HSE06 predicts that Li3AlN2 (Ia-3) has a computed band gap of 4.15 eV. When Li3AlN2 (Ia-3) is measured, the band gap is 4.4 eV (direct).
HSE06 gives an Au$_2$Ag$_3$Zn$_6$(1 0 0) slab (C2/m, no. 12) (12.5 Å film) a computed band gap of 0.00 eV.
HSE06 gives V$_2$NbGa$_2$ (P4/mbm, no. 127) (-2.4% uniaxial strain along [110]) a computed band gap of 0.00 eV.
HSE06 gives NaAg$_2$TcF$_8$ (P2/m, no. 10) a computed band gap of 0.80 eV.
HSE06 gives SnGeTe$_2$ (Pnma, no. 62) a computed band gap of 0.59 eV.
r2SCAN+rVV10 gives NaIn$_3$I$_8$ (C2/m, no. 12) a computed band gap of 1.94 eV.
r²SCAN gives La$_6$UO$_{12}$ (R-3, no. 148) a computed band gap of 2.22 eV.
DD-RSH-CAM predicts that zinc-blende CdTe (F-43m) (+0.5% uniaxial strain along [111]) has a computed band gap of 1.54 eV. When unstrained CdTe (F-43m) is measured, the band gap is 1.44 eV (298 K).